Simulation summary

When Si36As24Te40 glass is calculated with r2SCAN+rVV10 (remark: a learned potential made the glass), the vibrational entropy at 300 K is 4.39 k_B per atom and the zero-point energy is 35.2 meV/atom.